When Bi15Po2O16Cl15 (#8) is calculated with HSE06+D3, the cell volume V is 1777 Å³ and the number of atoms in the cell is 96. We ran r2SCAN-L on Ru and found that its unit cell volume (2 atoms) is 27.53 Å³. We ran r2SCAN+D3(BJ) on α-ZrNI (#59) and found that its unit cell volume (6 atoms) is 145.7 Å³ and its volume per atom is 24.29 Å³. When Gd3ZrO (P-4m2) is calculated with PBEsol, the cell volume is 110.3 Å³ and the number of formula units Z is 1. When RhGe (Pm-3m) is calculated with PBE, the unit cell volume is 29.30 Å³, the number of formula units Z is 1 and the volume per atom is 14.65 Å³. When inverse trirutile Cr2TeO6 is calculated with PBE (remark: not the ground state), the volume of the conventional unit cell is 193.2 Å³, the number of formula units Z is 2 and the volume per atom is 10.74 Å³. When YSeH (P-6m2) is calculated with PBEsol, the unit cell volume is 48.02 Å³ and the number of atoms in the cell is 3. When LaRh5Si2 (#71) is calculated with r²SCAN, the unit cell volume is 257.1 Å³ and the number of atoms in the cell is 16. When Nb3TiC2Sn2 (P3m1) is calculated with HISS, the unit cell volume is 122.6 Å³ and the number of formula units Z is 1. When CoPd5 (#189) is calculated with MEAM (force field), the cell volume V is 83.71 Å³ and the number of atoms in the cell is 6. When chalcopyrite CuGaS2 is calculated with BEEF-vdW, the conventional cell volume (16 atoms) is 312.6 Å³. We ran r2SCAN+D3(BJ) on Pd3Te3Se (#8) and found that its unit-cell volume is 621.3 Å³ and its number of formula units Z is 4.